Computed values

Ni3Sn-type lanthanum trialuminide in P6_3/mmc, no. 194 by DFT-r2SCAN (remark: without LO-TO splitting) -> top zone-centre optical mode 330 cm⁻¹
BaCa2Se3 in P-3m1, no. 164 by r²SCAN+rVV10 (remark: without LO-TO splitting) -> top zone-centre optical mode 248 cm⁻¹
Al4SnSiSe2 in I-4, no. 82 by DFT-HSE06 -> calculated energy band gap 1.50 eV
SrRhAl9 in P6_3/mmc, no. 194 by DFT-r2SCAN (remark: metallic, and in good metals electrons carry most of the heat) -> ratio of bulk to shear moduli (K/G) 2.41, longitudinal sound velocity v_L 5.90 km s⁻¹, transverse wave speed c_T 3.05 km s⁻¹, mean acoustic wave velocity 3.42 km s⁻¹, Debye temperature (Θ_D) 385 K, glass limit of κ_lat 0.96 W m⁻¹ K⁻¹
EuGdMg2 in P4/mmm, no. 123, 155Gd Mössbauer parameters by DFT-r2SCAN -> Gd IS (vs. SmPd3 source) 0.26 mm/s, Gd quadrupole interaction eQV_zz 2.52 mm/s, zz component of the Gd electric-field-gradient tensor in its principal axis system 5.73 ×10²¹ V/m², electric field gradient asymmetry η at the gadolinium nucleus 0.15
Ba3In2P4 in C2/c, no. 15, substitutional K impurity at the Ba site (K_Ba), 8f site at (0.12, 0.37, 0.54), most favorable growth conditions for the defect by r²SCAN+rVV10 with HSE06 band edges -> defect formation energy of the 0 charge state for E_F at the valence band edge 0.84 eV, defect formation energy of the -1 charge state for E_F at the valence band edge 0.85 eV
a-ZrO2 with a NiTi metal gate by DFT-r2SCAN (remark: a learned potential made the glass) -> metal work function after separation from the dielectric 3.548 eV, work of separation W_sep without relaxation 3.798 J m⁻²
La2AuIn3 in Pmm2 by DFT-r2SCAN -> spin contribution to the total magnetic moment with SOC 0.38 μB per formula unit
Pd2Ga in P6_3/mmc, no. 194 by DFT-r2SCAN -> elastic stiffness constant C11 233 GPa, elastic stiffness constant C12 210 GPa, elastic stiffness constant C13 100 GPa, elastic stiffness constant C33 253 GPa, elastic stiffness constant C44 33.3 GPa
Fe7Pt2Co5 in P4/mmm, no. 123, under 3 GPa by SevenNet-0 (machine-learned potential) -> mean atomic volume 11.6 Å^3/atom
InGa6As5Sb2 in Imm2, no. 44, (001) plane strained biaxially by +2% by DFT-r2SCAN (remark: without LO-TO splitting) -> top zone-centre optical mode 256 cm⁻¹
La2ICl5 in Pm by DFT-HSE06 -> calculated energy band gap 4.68 eV
Cd4S2SeTe in Pmm2, no. 25 by DFT-HSE06 -> energy difference ΔE with respect to the P-4m2 ordered configuration -3.116 meV/atom
RuTeCl in C2/m, no. 12 by DFT-HSE06 -> calculated energy band gap 0.79 eV
KAgMgCl4 in P2_1/m, no. 11 by r²SCAN+rVV10 -> energy spacing of the two uppermost valence bands 0.06 eV
chalcopyrite ZnSnAs2 in I-42d, (110) surface by DFT-r2SCAN -> surface energy γ 0.67 J m⁻²
Sr3Ir4Si4 in Immm, no. 71 by DFT-r2SCAN -> mean atomic volume 19.8 Å^3/atom
Li3YSc2S3Te3 in P31m, no. 157, ε_biax = +1.6% in the (10-10) plane, all other strains zero by DFT-r2SCAN -> lowest optical-branch frequency at the BZ center (negative for an imaginary mode) 70.39 cm⁻¹
Ag4In4Se5S3 in P1, +1% biaxial strain in the (001) plane by GW (G0W0 from r²SCAN) -> calculated energy band gap 0.95 eV
Tl2CdUS4 in P2/m by r²SCAN+rVV10 -> U local moment 1.91 Bohr magnetons
HfTi2Ga4 in I4/mmm, no. 139 by DFT-r2SCAN -> incompressibility 126 GPa
Zr2Pt2GaAl in P-6m2, no. 187 by DFT-PBEsol -> mean atomic volume 16.8 Å^3/atom
LiMg4Os2H13 in P6_3/mmc, no. 194 by DFT-r2SCAN -> dimensionless Fröhlich coupling strength for electrons 3.05, E_b (electron polaron) 154 meV, conduction-band polaron mass 2.0 m_e, effective LO phonon energy ħω_LO 48 meV
BiSb3Se6 in Cm, no. 8 by PET-OMAD-S+D3(BJ) (machine-learned potential) -> lowest optical-branch frequency at the BZ center (negative for an imaginary mode) 47.87 cm⁻¹